First-principles data

| compound | symmetry | functional | remark | result |
|---|---|---|---|---|
| ordered Mg0.5Zn0.5S0.5Se0.5 | Pmm2 | PBE | - | volume of the conventional unit cell 93.49 Å³; number of atoms in the cell 4; volume per atom 23.37 Å³ |
| Ca16CeZr15O48 | P-1 | r²SCAN0 | - | volume of the conventional unit cell (Z = 1) 1027 Å³ |
| GaYSb2 | P3m1 | r2SCAN | - | volume of the conventional unit cell (Z = 1) 140.9 Å³ |
| NbMoNi6 | P-6m2 | r2SCAN | - | volume of the conventional unit cell (Z = 1) 94.46 Å³ |
| Y5Si3 | P6_3/mcm | r²SCANh | - | volume of the conventional unit cell (Z = 2) 395.7 Å³ |
| rhombohedral NiF3 | R-3c | PBEsol | - | volume of the conventional unit cell (hexagonal axes) 254.5 Å³; number of formula units Z 6 |
| LaSiGeTaO8 | I-4m2 | PBEsol | - | volume of the conventional unit cell (Z = 2) 296.3 Å³ |
| Zn2HgO3 | R-3m | r2SCAN | - | volume of the conventional unit cell (hexagonal axes, Z = 3) 216.4 Å³; volume per atom 12.02 Å³ |
| LaPtP | P6_3/mmc | r2SCAN | - | volume of the conventional unit cell 254.8 Å³; number of atoms in the cell 12 |
| HgInGaS4 | I-4 | HSE06+D3 | - | volume of the conventional unit cell (Z = 2) 329.6 Å³ |
| Zr5SiN8 | R-3m | PET-OMat-S (machine-learned potential) | - | volume of the conventional unit cell (hexagonal axes, Z = 3) 540.1 Å³ |
| KZn4Bi3 | P4/mmm | r2SCAN | - | volume of the conventional unit cell (8 atoms) 224.9 Å³; volume per atom 28.11 Å³ |
| CrVO3(AsO4) | P1 | r2SCAN | - | volume of the conventional unit cell (Z = 1) 122.6 Å³; volume per atom 12.26 Å³ |
| alpha-magnesium antimonide | - | B3LYP | - | volume of the conventional unit cell (5 atoms) 134.9 Å³; volume per atom 26.98 Å³ |
| BaCu2SnS4 | I222 | r2SCAN | - | volume of the conventional unit cell (16 atoms) 389.2 Å³ |
| BaPt2Cu2 | I4/mmm | r2SCAN | - | volume of the conventional unit cell 198.2 Å³; number of formula units Z 2 |
| ReNi7 | P-6m2 | LDA | - | volume of the conventional unit cell 84.21 Å³; number of formula units Z 1; volume per atom 10.53 Å³ |
| PtCu4 | I4/mmm | SevenNet-l3i5 (machine-learned potential) | doubtful: it relaxed to a cell whose proportions differ from the given one's by over 8% | volume of the conventional unit cell 126.9 Å³; number of atoms in the cell 10 |
| La3YO8 | Cm | r2SCAN | - | volume of the conventional unit cell (Z = 2) 356.2 Å³ |
| La2RhAu | R3m | PET-MAD-S 1.6 (machine-learned potential) | - | volume of the conventional unit cell (hexagonal axes, Z = 3) 329.5 Å³; volume per atom 27.46 Å³ |
| Mg2LiGe | F-43m | PBE | - | volume of the conventional unit cell 305.5 Å³; number of formula units Z 4 |
| α-quartz silica | P3_221 | SevenNet-0 (machine-learned potential) | - | volume of the conventional unit cell 120.3 Å³; number of formula units Z 3; volume per atom 13.37 Å³ |
| YPt3Ge | P4mm | r2SCAN | - | volume of the conventional unit cell (5 atoms) 93.20 Å³; volume per atom 18.64 Å³ |
| Rb2Cd3SnAs4 | Cm | r²SCAN+rVV10 | - | volume of the conventional unit cell (Z = 2) 576.2 Å³; volume per atom 28.81 Å³ |